Computed values

Compound & Symmetry & Case & Method & Remark & Result \\
\hline
SrP$_2$ & P2$_1$/c & conduction-band electrons & r²SCAN + spin-orbit coupling & The undoped crystal's own electrons and holes change the coefficient by 10 μV/K or more up to 10¹⁸ per cm³ at 900 K, and the second set's often at heavier doping and lower temperature too. Those values hang on the gap, and on giving electrons and holes the same relaxation time. r2SCAN usually makes a gap too narrow. HSE06 gives these bands a gap of 1.44 eV & (PF/τ)_max (300 K) 5.6 ×10¹⁰ W/(m K² s); (PF/τ)_max (600 K) 17 ×10¹⁰ W/(m K² s); (PF/τ)_max (900 K) 28 ×10¹⁰ W/(m K² s) \\
Pb$_3$CaTe$_4$ & Cmmm & - & AMSET without the carriers' screening of phonons (r²SCAN's bands fitted to HSE06's, with spin-orbit coupling) & - & relative contribution of polar optical phonons to hole scattering in the pure crystal at 600 K 98 %; ratio of the maximum p-type power factor along the best axis to the worst-axis power factor at the same carrier concentration (AMSET, 600 K) 2.2; p-type PF_max (AMSET, best axis, 600 K) 12.5 μW/(cm K²); σ (p = 10¹⁹ cm⁻³, 600 K, AMSET) 75 S/cm; μ$_h$ (p = 10¹⁹ cm⁻³, 600 K, AMSET) 47 cm²/(V s) \\
SrAgRb$_2$I$_5$ & Cmc2$_1$ & - & r²SCAN+rVV10 & - & energy above the convex hull 0.0 meV atom⁻¹; cohesion energy 3.05 eV/atom; volumetric mass density 4.50 g cm⁻³; formation enthalpy with spin-orbit coupling -1.475 eV/atom \\
La6AlTe5 & C2/m & - & r²SCAN+rVV10 & - & resistivity × MFP, worst axis 27.3 ×10⁻¹⁶ Ω m² \\
Sb$_2$Te$_3$(0001) [R$\bar{3}$m] on top of Ag$_4$SiO$_4$(101) [P4$_2$/n] & - & - & r²SCAN+rVV10 with HSE06 band edges & - & band offset VBM(film) − VBM(substrate) 0.716 eV; band offset CBM(film) − CBM(substrate) -0.870 eV \\
SrScPt2Al & I-4m2 & - & r2SCAN & - & total DOS at the Fermi energy calculated with SOC 0.54 per eV per atom \\
Zr$_3$Tm$_4$O$_{12}$ & P$\bar{1}$ & - & HSE06 & 4f levels left out & theoretical band gap 5.85 eV \\
Ni$_7$Nb$_2$ & C2/m & - & r2SCAN & - & mean density of states in a window of roughly ±0.4 eV centred on E$_F$ 0.845 states/eV per atom \\
PdLa$_2$Si$_2$ & C2/m & - & r2SCAN & - & resistivity × MFP, worst axis 70.0 ×10⁻¹⁶ Ω m² \\
Ta$_3$CrSe$_8$ & P$\bar{6}$m2 & - & r²SCAN+rVV10 & - & mean Bader atomic volume of chromium 10.6 Å^3; mean Bader atomic volume of tantalum 13.8 Å^3; mean Bader atomic volume of selenium 26.1 Å^3 \\
MgCdTe2 & I-42d & - & r²SCAN+rVV10 with HSE06 band edges & - & p-type pinning level above the valence band edge 0.11 eV; n-type doping limit below the CBM 0.09 eV \\
PuBaLiS$_3$ & P2$_1$/m & - & r²SCAN+rVV10 & - & closest Li–S contact distance 2.39 Å; closest Pu–S contact distance 2.77 Å; closest Ba–S contact distance 3.21 Å \\
amorphous Ge$_{0.43}$Te$_{0.38}$Se$_{0.19}$ & - & - & r²SCAN+rVV10 & a learned potential made the glass; this method failed its lab check; its conductivities tend to be low & harmonic (Allen-Feldman) thermal conductivity at 600 K 0.162 W m⁻¹ K⁻¹ \\
SrSi$_7$P$_{10}$ & P1 & Si$_{i}$ center & r²SCAN with HSE06 band edges & further charges may be stable & (+/2+) defect level above the top of the valence band 1.28 eV; (+/2+) defect level below the bottom of the conduction band 0.08 eV; (0/+) defect level above the top of the valence band 1.34 eV; (0/+) defect level below the bottom of the conduction band 0.02 eV \\
NiVSi & Pnma & - & r2SCAN & - & volumetric mass density 6.25 g cm⁻³; E$_{hull}$ (compound itself excluded from the hull) -51 meV atom⁻¹; cohesion energy 5.28 eV/atom; DOS(E$_F$) 0.24 per eV per atom \\
thorium sesquicarbide & I$\bar{4}$3d & - & r2SCAN & - & average interband ε$_2$ from 800 to 2500 nm 30.2; ⟨σ$_{abs}$⟩/V over the 700–1350 nm band for a small sphere in H₂O 6.6 μm² per μm³; ⟨σ$_{abs}$⟩/V over the 400–700 nm band for a small sphere in H₂O 16.1 μm² per μm³ \\
LaLi$_3$As$_2$ & P$\bar{3}$m1 & - & PBEsol & - & wavenumber of the lowest-lying optical phonon at the Brillouin zone centre (negative if imaginary) 110.4 cm⁻¹ \\
ordered Ta$_{0.5}$Nb$_{0.5}$P & Pc & - & PBEsol+DMFT & - & largest screened d-shell local moment in the paramagnetic phase 0.012 Bohr magnetons; max. instantaneous d moment 1.712 Bohr magnetons; quasiparticle mass enhancement 1.040 \\
BaCrO4 & Pnma & (001) surface, ending in O over O and Ba, from the bulk band edges & r2SCAN & - & surface ionization potential 7.65 eV \\
Mn$_5$MgS$_8$ & I$\bar{4}$m2 & - & r2SCAN & - & resistivity × MFP, worst axis 60.6 ×10⁻¹⁶ Ω m²; degree of spin polarization of the current 9 % \\
Zr$_8$N$_5$ & P$\bar{4}$m2 & - & r2SCAN & - & volumetric mass density 6.82 g cm⁻³; E$_{hull}$ (compound itself excluded from the hull) 31 meV atom⁻¹; cohesion energy 6.86 eV/atom; DOS(E$_F$) 0.44 per eV per atom \\
NbLiK$_2$O$_4$ & C2/m & - & r2SCAN & - & magnitude of the Nb quadrupole coupling constant 38.2 MHz; highest ν$_{NQR}$(Nb) 6.36 MHz \\
Sc4Pd2CuZn & R-3m & - & r2SCAN & - & zz component of the Cu electric-field-gradient tensor in its principal axis system 0.33 ×10²¹ V/m²; electric field gradient asymmetry η at the copper nucleus 0.00; magnitude of the Cu quadrupole coupling constant 1.73 MHz; highest ν$_{NQR}$(Cu) 0.866 MHz; zz component of the Zn electric-field-gradient tensor in its principal axis system -0.62 ×10²¹ V/m²; electric field gradient asymmetry η at the zinc nucleus 0.00 \\
Zn$_3$RuSr & Pm$\bar{3}$m & - & r2SCAN & - & Im ε$_{inter}$ at ħω = 0.5 eV 39; Im ε$_{inter}$ at ħω = 0.75 eV 41; Im ε$_{inter}$ at ħω = 1 eV 19; Im ε$_{inter}$ at ħω = 1.25 eV 6.8; Im ε$_{inter}$ at ħω = 1.5 eV 4.0; Im ε$_{inter}$ at ħω = 2 eV 3.9 \\
VPb$_2$RbCl$_8$ & P2/m & - & r²SCAN+U+rVV10 & - & effective mass of electrons 38.00 m₀ \\
La2Rh2Al & Cmce & - & r2SCAN & - & Im ε$_{inter}$ at ħω = 0.5 eV 55; Im ε$_{inter}$ at ħω = 0.75 eV 41; Im ε$_{inter}$ at ħω = 1 eV 28; Im ε$_{inter}$ at ħω = 1.25 eV 24; Im ε$_{inter}$ at ħω = 1.5 eV 24; Im ε$_{inter}$ at ħω = 2 eV 19 \\
half-Heusler PbPtHf & - & - & PET-OMAD-S (machine-learned potential) & - & K$_0$ 131 GPa \\
Ti$_2$SiC & P4/mmm & +1% strain applied along the [100] axis & MS1 & - & mean density of states in a window of roughly ±0.2 eV centred on E$_F$ 0.152 states/eV per atom; mean Fermi velocity ⟨v$_F$⟩ 4.124 10⁵ m/s; elastic strain energy 0.983 meV atom⁻¹; σ (uniaxial, tension positive) 2.402 GPa \\
Sc2Cu2Zn & Immm & - & r2SCAN & - & width of the hyperbolic region 0.00 eV; ⟨ε$_2$^inter⟩ (800–2500 nm) 47 \\
VO & Pmmn & - & r2SCAN & - & net magnetic moment μ 0.00 Bohr magnetons per atom \\
CaBa$_8$B$_6$N$_{12}$ & Pm$\bar{3}$m & - & r2SCAN & - & closest B–N contact distance 1.34 Å; closest Ca–N contact distance 2.60 Å; closest Ba–N contact distance 2.77 Å \\
aluminum nitride & - & diffusion of the P$_{N}$-V$_{N}$ complex, singly positive & HSE06 & - & energy barrier for migration within the (0 0 1) plane 4.97 eV; peak energy of the highest guest-atom jump 3.62 eV \\